Simulation summary

Al2CTe [I-42d, no. 122] by r²SCAN -> electron effective mass 0.31 m₀
K4U3TiN8 (potassium uranium titanium nitride) [C2, no. 5] by r²SCAN -> electron effective mass 24.00 m₀
AsCl5 [P63/mmc, no. 194] by rev-vdW-DF2 -> electron effective mass 0.42 m₀
LiAgScAlSe4 [Aem2, no. 39] by AK13 (remark: doubtful) -> electron effective mass 0.69 m₀
LiH3O2 [C2/m, no. 12], under biaxial strain of -1.5% in the (001) plane by LDA -> electron effective mass 0.53 m₀
AgAl2OCl5 [Pbca, no. 61] by r²SCAN -> electron effective mass 0.51 m₀
AuAsSe [Pca21, no. 29] by r2SCAN+rVV10 -> electron effective mass 0.33 m₀
C6H5IO [P21/c, no. 14] by r2SCAN+rVV10 -> electron effective mass 1.20 m₀
Li2Lu2Pd2SiGe [R3m, no. 160], superlattice, 2/2 stacking by HSE -> electron effective mass 0.31 m₀
LuAlH6 [R-3m], at 4 GPa by HSE -> electron effective mass 0.28 m₀
AgAlS2 [P3m1], +3% shear strain between [1-100] and [0001] by LDA (remark: doubtful) -> electron effective mass 0.36 m₀
K3Fe(PO4)2 [P-3m1] by r2SCAN+U -> electron effective mass 4.90 m₀
Zn6SnSSe6 [R3m, no. 160] by r2SCAN+rVV10 -> electron effective mass 0.15 m₀
MgCd3SeTe3 [Cm, no. 8] by r²SCAN -> electron effective mass 0.13 m₀
Cs6PbS4 [P63mc] by r2SCAN+rVV10 -> electron effective mass 2.90 m₀
chalcopyrite ZnSiP2 [I-42d] by GGA-PBEsol -> electron effective mass 0.34 m₀; vs experiment: electron mass 0.11 m_e
Sr2UP3 [C2/m] by r2SCAN+rVV10 -> electron effective mass 7.00 m₀
Ca2MgO3 (calcium magnesium oxide) [Immm, no. 71] by r²SCAN -> electron effective mass 0.65 m₀
ZnMnAs2O7 [P21/c, no. 14] by r2SCAN+U -> electron effective mass 0.36 m₀
double perovskite Ba2MgTeO6 by LDA -> electron effective mass 0.36 m₀
cubic KClO4 by r²SCAN -> electron effective mass 0.63 m₀
BaBi2HfO6 (barium bismuth hafnium oxide) [R3, no. 146] by HSE -> electron effective mass 0.97 m₀
LiPuI3 [P21/m] by r2SCAN+rVV10 -> electron effective mass 17.00 m₀
Tl2MgVF6 (thallium magnesium vanadium fluoride) [Fm-3m, no. 225] by r2SCAN+U -> electron effective mass 0.44 m₀
CaSiN2 [I-42d, no. 122] by LDA -> electron effective mass 1.35 m₀
GeBi2Sb2Se7 [P-3m1] by HSE -> electron effective mass 0.16 m₀
Fr2BeTe2 (francium beryllium telluride) [Ibam, no. 72] by r2SCAN+rVV10 -> electron effective mass 0.23 m₀
Ba2CaNpO6 [P21/c] by r²SCAN -> electron effective mass 13.00 m₀
Hf4SnS6Se4 [P3m1] by r2SCAN+D3(BJ) -> electron effective mass 0.54 m₀
Cs4ZnAs2 (cesium zinc arsenide) [R-3m, no. 166] by GGA-PBEsol -> electron effective mass 0.27 m₀
TlF4 (thallium fluoride) [C2/m, no. 12] by r2SCAN+rVV10 -> electron effective mass 0.74 m₀
Sr2CN2F2 [P-3m1, no. 164] by rSCAN -> electron effective mass 0.61 m₀